* dirhenium decachloride in C2221: r²SCAN+rVV10 cell volume (24 atoms) 568.3 Å³